Calculations on B6As [R-3m] with DFT (r2SCAN) yield a Fröhlich effective mass for holes of 0.61 m_e and an electron Fröhlich mass of 0.39 m_e.
Calculations on ordered Mg0.5Zn0.5Se [Pmc21, #26] with DFT (r2SCAN) yield a Fröhlich effective mass for holes of 1.2 m_e and an electron Fröhlich mass of 0.18 m_e.